Simulation summary

Crystal, Space group, System, Method, Average hole effective mass (G0W0) [mₑ]
tetragonal LiGa2SbTe2, "I-4m2, tetragonal", "start: r²SCAN, carriers: holes", "G₀W₀@r2SCAN, with spin-orbit coupling where it matters, averaged at 300 K, over all directions", 0.42